Simulation summary

Calculations on KMo2O13P3 [C2/c, No. 15] with r²SCAN+U yield an elastic stiffness constant C11 of 115 GPa, an elastic stiffness constant C12 of 41.4 GPa, an elastic stiffness constant C13 of 25.5 GPa, an elastic stiffness constant C22 of 39.7 GPa, an elastic stiffness constant C23 of 19.3 GPa and an elastic stiffness constant C33 of 53.3 GPa.

With r²SCAN+rVV10, we obtain for ordered AgIn0.5Al0.5Te2 [I-4, No. 82] an elastic stiffness constant C16 of -0.3 GPa.

Calculations on NiO4Te [P2/m, No. 10] with r²SCAN+U+rVV10 yield an elastic stiffness constant C46 of -36.0 GPa.

With r2SCAN, we obtain for In3IrSr2 [P6_3/mmc, No. 194] an elastic stiffness constant C11 of 96.9 GPa, an elastic stiffness constant C12 of 34.1 GPa, an elastic stiffness constant C13 of 40.4 GPa, an elastic stiffness constant C33 of 141 GPa and an elastic stiffness constant C44 of 44.1 GPa.

Calculations on Ho2InPd2 [P4/mbm, No. 127] with r2SCAN yield an elastic stiffness constant C11 of 138 GPa, an elastic stiffness constant C12 of 77.2 GPa, an elastic stiffness constant C13 of 76.8 GPa, an elastic stiffness constant C33 of 128 GPa, an elastic stiffness constant C44 of 46.0 GPa and an elastic stiffness constant C66 of 42.1 GPa.

Calculations on O5Ti2V [C2/c, No. 15] with r²SCAN+U yield an elastic stiffness constant C11 of 309 GPa, an elastic stiffness constant C12 of 137 GPa, an elastic stiffness constant C13 of 152 GPa, an elastic stiffness constant C22 of 283 GPa, an elastic stiffness constant C23 of 111 GPa and an elastic stiffness constant C33 of 316 GPa.

Calculations on ordered CdTe0.25Se0.5S0.25 [I-42m, No. 121] with r²SCAN+rVV10 and r²SCAN yield an elastic stiffness constant C11 of 64.0 GPa, an elastic stiffness constant C12 of 47.5 GPa, an elastic stiffness constant C13 of 47.8 GPa, an elastic stiffness constant C33 of 63.5 GPa, an elastic stiffness constant C44 of 22.0 GPa and an elastic stiffness constant C66 of 21.2 GPa.

With r2SCAN, we obtain for Nb6Sn6Sr [P6/mmm, No. 191] an elastic stiffness constant C11 of 226 GPa, an elastic stiffness constant C12 of 81.6 GPa, an elastic stiffness constant C13 of 59.5 GPa, an elastic stiffness constant C33 of 189 GPa and an elastic stiffness constant C44 of 69.6 GPa.

With r2SCAN, we obtain for AgLaPt4 [F-43m, No. 216] an elastic stiffness constant C11 of 241 GPa, an elastic stiffness constant C12 of 135 GPa and an elastic stiffness constant C44 of 76.6 GPa.

With r2SCAN, we obtain for Ag2AlAuF6 [C2/m, No. 12] an elastic stiffness constant C44 of 14.6 GPa, an elastic stiffness constant C55 of 32.6 GPa, an elastic stiffness constant C66 of 12.5 GPa, an elastic stiffness constant C15 of 44.1 GPa, an elastic stiffness constant C25 of 0.4 GPa and an elastic stiffness constant C35 of 8.0 GPa.

With r2SCAN, we obtain for C3GaHf4 [P6_3/mmc, No. 194] an elastic stiffness constant C11 of 401 GPa, an elastic stiffness constant C12 of 87.8 GPa, an elastic stiffness constant C13 of 87.3 GPa, an elastic stiffness constant C33 of 333 GPa and an elastic stiffness constant C44 of 138 GPa.

With r2SCAN, we obtain for AlHf2Pd2Sb [I-42d, No. 122] an elastic stiffness constant C11 of 202 GPa, an elastic stiffness constant C12 of 103 GPa, an elastic stiffness constant C13 of 100 GPa, an elastic stiffness constant C33 of 198 GPa, an elastic stiffness constant C44 of 74.4 GPa and an elastic stiffness constant C66 of 73.4 GPa.

Calculations on Ni7Ta2 [C2/m, No. 12] with r2SCAN yield an elastic stiffness constant C44 of 123 GPa, an elastic stiffness constant C55 of 44.9 GPa, an elastic stiffness constant C66 of 124 GPa, an elastic stiffness constant C15 of -26.4 GPa, an elastic stiffness constant C25 of 38.7 GPa and an elastic stiffness constant C35 of -2.2 GPa.

Calculations on Cs2Ca3(SO4)4 [P21/c] with r2SCAN yield an elastic stiffness constant C44 of 24.7 GPa, an elastic stiffness constant C55 of 18.7 GPa, an elastic stiffness constant C66 of 34.2 GPa, an elastic stiffness constant C15 of 8.7 GPa, an elastic stiffness constant C25 of -2.1 GPa and an elastic stiffness constant C35 of 1.7 GPa.

Calculations on LuO4Y [Cm, No. 8] with r2SCAN yield an elastic stiffness constant C44 of 88.4 GPa, an elastic stiffness constant C55 of 99.1 GPa, an elastic stiffness constant C66 of 74.9 GPa, an elastic stiffness constant C15 of -48.3 GPa, an elastic stiffness constant C25 of 16.9 GPa and an elastic stiffness constant C35 of 8.5 GPa.

Calculations on BaMgPtAg [R3m] with r2SCAN yield an elastic stiffness constant C11 of 89.7 GPa, an elastic stiffness constant C12 of 36.3 GPa, an elastic stiffness constant C13 of 28.5 GPa, an elastic stiffness constant C33 of 69.0 GPa, an elastic stiffness constant C44 of 19.7 GPa and an elastic stiffness constant C14 of -1.0 GPa.

Calculations on Al8C7Zr [R-3m, No. 166] with r2SCAN yield an elastic stiffness constant C11 of 368 GPa, an elastic stiffness constant C12 of 115 GPa, an elastic stiffness constant C13 of 62.7 GPa, an elastic stiffness constant C33 of 393 GPa, an elastic stiffness constant C44 of 122 GPa and an elastic stiffness constant C14 of -13.4 GPa.

Calculations on SiP2O7 [P63/m] with r2SCAN yield an elastic stiffness constant C11 of 182 GPa, an elastic stiffness constant C12 of -5.4 GPa, an elastic stiffness constant C13 of 54.1 GPa, an elastic stiffness constant C33 of 371 GPa and an elastic stiffness constant C44 of 48.4 GPa.

With r2SCAN, we obtain for Al4AuCa2Pt [Amm2, No. 38] an elastic stiffness constant C44 of 41.4 GPa, an elastic stiffness constant C55 of 40.8 GPa and an elastic stiffness constant C66 of 75.8 GPa.

Calculations on C2H7N3O3 [Pna2_1, No. 33] with r²SCAN+rVV10 yield an elastic stiffness constant C11 of 40.4 GPa, an elastic stiffness constant C12 of 14.3 GPa, an elastic stiffness constant C13 of 35.3 GPa, an elastic stiffness constant C22 of 24.9 GPa, an elastic stiffness constant C23 of 19.0 GPa and an elastic stiffness constant C33 of 76.0 GPa.

With r2SCAN, we obtain for Cu2Pt5Zr [I4/mmm, No. 139] an elastic stiffness constant C11 of 322 GPa, an elastic stiffness constant C12 of 157 GPa, an elastic stiffness constant C13 of 200 GPa, an elastic stiffness constant C33 of 258 GPa, an elastic stiffness constant C44 of 117 GPa and an elastic stiffness constant C66 of 98.4 GPa.

With r2SCAN, we obtain for Au5SnSi [P4/mmm] an elastic stiffness constant C11 of 148 GPa, an elastic stiffness constant C12 of 102 GPa, an elastic stiffness constant C13 of 103 GPa, an elastic stiffness constant C33 of 147 GPa, an elastic stiffness constant C44 of 11.1 GPa and an elastic stiffness constant C66 of 15.9 GPa.

With r2SCAN, we obtain for CuPt2Zn [Cmmm, No. 65] an elastic stiffness constant C11 of 331 GPa, an elastic stiffness constant C12 of 187 GPa, an elastic stiffness constant C13 of 125 GPa, an elastic stiffness constant C22 of 222 GPa, an elastic stiffness constant C23 of 185 GPa and an elastic stiffness constant C33 of 326 GPa.

With r²SCAN+rVV10, we obtain for C2H4K2N8O2 [P2_1/c, No. 14] an elastic stiffness constant C46 of 1.4 GPa.

With r2SCAN, we obtain for CuGaInZr [Pmmm, No. 47] an elastic stiffness constant C11 of 181 GPa, an elastic stiffness constant C12 of 79.4 GPa, an elastic stiffness constant C13 of 73.2 GPa, an elastic stiffness constant C22 of 192 GPa, an elastic stiffness constant C23 of 72.0 GPa and an elastic stiffness constant C33 of 176 GPa.

Calculations on Ni2O9V4 [Cc, No. 9] with r²SCAN+U yield an elastic stiffness constant C11 of 327 GPa, an elastic stiffness constant C12 of 158 GPa, an elastic stiffness constant C13 of 151 GPa, an elastic stiffness constant C22 of 330 GPa, an elastic stiffness constant C23 of 147 GPa and an elastic stiffness constant C33 of 332 GPa.

Calculations on Ca2InSbO6 [P21/c] with r2SCAN yield an elastic stiffness constant C46 of -1.7 GPa.

With r2SCAN, we obtain for ordered Mg0.25Zn0.75S [Pm, No. 6] an elastic stiffness constant C44 of 28.4 GPa, an elastic stiffness constant C55 of 25.7 GPa, an elastic stiffness constant C66 of 25.3 GPa, an elastic stiffness constant C15 of 0.0 GPa, an elastic stiffness constant C25 of 0.3 GPa and an elastic stiffness constant C35 of -0.4 GPa.

Calculations on Mg4Nb2O9 [P-3c1] with r2SCAN yield an elastic stiffness constant C11 of 290 GPa, an elastic stiffness constant C12 of 123 GPa, an elastic stiffness constant C13 of 84.9 GPa, an elastic stiffness constant C33 of 279 GPa, an elastic stiffness constant C44 of 70.1 GPa and an elastic stiffness constant C14 of 15.4 GPa.

With r2SCAN, we obtain for La3Pd8Au [R3m] an elastic stiffness constant C11 of 162 GPa, an elastic stiffness constant C12 of 94.5 GPa, an elastic stiffness constant C13 of 73.8 GPa, an elastic stiffness constant C33 of 174 GPa, an elastic stiffness constant C44 of 25.6 GPa and an elastic stiffness constant C14 of -5.6 GPa.

With r2SCAN, we obtain for NdSe2 [P4/nmm] an elastic stiffness constant C11 of 131 GPa, an elastic stiffness constant C12 of 62.2 GPa, an elastic stiffness constant C13 of 43.4 GPa, an elastic stiffness constant C33 of 139 GPa, an elastic stiffness constant C44 of 37.0 GPa and an elastic stiffness constant C66 of 30.2 GPa.

Calculations on AuS2Sb [C2/c, No. 15] with r²SCAN+rVV10 yield an elastic stiffness constant C11 of 24.0 GPa, an elastic stiffness constant C12 of 17.1 GPa, an elastic stiffness constant C13 of 17.6 GPa, an elastic stiffness constant C22 of 23.5 GPa, an elastic stiffness constant C23 of 10.9 GPa and an elastic stiffness constant C33 of 32.6 GPa.